Calculated properties

triclinic C6H13NO3 [P-1]
functional: r2SCAN+rVV10 shifted to the HSE06 gap
direct optical absorption onset E_onset at 1 μm⁻¹: 6.94 eV
calculated offset of the absorption onset above the band gap: 0.43 eV
direct optical absorption onset E_onset at 10 μm⁻¹: 7.48 eV
optical absorption coefficient for vertical transitions at a wavelength of 589 nm: 0.00 per μm
limiting efficiency of a 0.5-micrometre-thick solar cell based on the direct absorption spectrum: 0.0 %

Ba2AlO3F [P4/nmm]
functional: r2SCAN shifted to the HSE06 gap
direct optical absorption onset E_onset at 1 μm⁻¹: 5.41 eV
calculated offset of the absorption onset above the band gap: 0.95 eV
direct optical absorption onset E_onset at 10 μm⁻¹: 6.13 eV
optical absorption coefficient for vertical transitions at a wavelength of 589 nm: 0.00 per μm
limiting efficiency of a 0.5-micrometre-thick solar cell based on the direct absorption spectrum: 0.0 %

Na2Pd(SeO4)2 [P-1]
functional: r2SCAN shifted to the HSE06 gap
direct optical absorption onset E_onset at 1 μm⁻¹: 4.03 eV
calculated offset of the absorption onset above the band gap: 0.25 eV
optical absorption coefficient for vertical transitions at a wavelength of 589 nm: 0.00 per μm
limiting efficiency of a 0.5-micrometre-thick solar cell based on the direct absorption spectrum: 0.1 %

graftonite-type Fe3(PO4)2
functional: r2SCAN+U shifted to the HSE06 gap
direct optical absorption onset E_onset at 1 μm⁻¹: 4.29 eV
calculated offset of the absorption onset above the band gap: 0.50 eV
direct optical absorption onset E_onset at 10 μm⁻¹: 5.91 eV
optical absorption coefficient for vertical transitions at a wavelength of 589 nm: 0.00 per μm
limiting efficiency of a 0.5-micrometre-thick solar cell based on the direct absorption spectrum: 0.0 %

trigonal RbCrGe2Cl8 [P-3]
functional: r2SCAN+U+rVV10 shifted to the HSE06 gap
direct optical absorption onset E_onset at 1 μm⁻¹: 3.29 eV
calculated offset of the absorption onset above the band gap: 0.16 eV
direct optical absorption onset E_onset at 10 μm⁻¹: 4.31 eV
optical absorption coefficient for vertical transitions at a wavelength of 589 nm: 0.00 per μm
limiting efficiency of a 0.5-micrometre-thick solar cell based on the direct absorption spectrum: 1.8 %

monoclinic Mn3(AsO4)2 [P2_1/c]
functional: r2SCAN+U shifted to the HSE06 gap
direct optical absorption onset E_onset at 1 μm⁻¹: 4.12 eV
calculated offset of the absorption onset above the band gap: 0.92 eV
direct optical absorption onset E_onset at 10 μm⁻¹: 5.51 eV
optical absorption coefficient for vertical transitions at a wavelength of 589 nm: 0.00 per μm
limiting efficiency of a 0.5-micrometre-thick solar cell based on the direct absorption spectrum: 0.2 %

tetragonal Rb2KNi2F7 [I4/mmm]
functional: r2SCAN+U shifted to the HSE06 gap
direct optical absorption onset E_onset at 1 μm⁻¹: 6.49 eV
calculated offset of the absorption onset above the band gap: 0.23 eV
direct optical absorption onset E_onset at 10 μm⁻¹: 6.65 eV
optical absorption coefficient for vertical transitions at a wavelength of 589 nm: 0.00 per μm
limiting efficiency of a 0.5-micrometre-thick solar cell based on the direct absorption spectrum: 0.0 %

monoclinic Rb5KO3 [P2/m]
functional: r2SCAN+rVV10 shifted to the HSE06 gap
direct optical absorption onset E_onset at 1 μm⁻¹: 3.51 eV
calculated offset of the absorption onset above the band gap: 0.72 eV
direct optical absorption onset E_onset at 10 μm⁻¹: 3.94 eV
optical absorption coefficient for vertical transitions at a wavelength of 589 nm: 0.00 per μm
limiting efficiency of a 0.5-micrometre-thick solar cell based on the direct absorption spectrum: 1.0 %

Na2UTeO7 [Ama2]
functional: r2SCAN shifted to the HSE06 gap
direct optical absorption onset E_onset at 1 μm⁻¹: 3.92 eV
calculated offset of the absorption onset above the band gap: 0.05 eV
direct optical absorption onset E_onset at 10 μm⁻¹: 4.28 eV
optical absorption coefficient for vertical transitions at a wavelength of 589 nm: 0.00 per μm
limiting efficiency of a 0.5-micrometre-thick solar cell based on the direct absorption spectrum: 0.1 %

monoclinic C3H10NI [P2_1/m]
functional: r2SCAN+rVV10 shifted to the HSE06 gap
direct optical absorption onset E_onset at 1 μm⁻¹: 5.78 eV
calculated offset of the absorption onset above the band gap: 0.00 eV
direct optical absorption onset E_onset at 10 μm⁻¹: 6.09 eV
optical absorption coefficient for vertical transitions at a wavelength of 589 nm: 0.00 per μm
limiting efficiency of a 0.5-micrometre-thick solar cell based on the direct absorption spectrum: 0.0 %

monoclinic Fr2ThO3 [C2/m]
functional: r2SCAN shifted to the HSE06 gap
direct optical absorption onset E_onset at 1 μm⁻¹: 4.11 eV
calculated offset of the absorption onset above the band gap: 0.37 eV
direct optical absorption onset E_onset at 10 μm⁻¹: 5.29 eV
optical absorption coefficient for vertical transitions at a wavelength of 589 nm: 0.00 per μm
limiting efficiency of a 0.5-micrometre-thick solar cell based on the direct absorption spectrum: 0.1 %

orthorhombic PSI [P2_12_12_1]
functional: r2SCAN+rVV10 shifted to the HSE06 gap
direct optical absorption onset E_onset at 1 μm⁻¹: 2.93 eV
calculated offset of the absorption onset above the band gap: 0.01 eV
direct optical absorption onset E_onset at 10 μm⁻¹: 3.19 eV
optical absorption coefficient for vertical transitions at a wavelength of 589 nm: 0.00 per μm
limiting efficiency of a 0.5-micrometre-thick solar cell based on the direct absorption spectrum: 5.3 %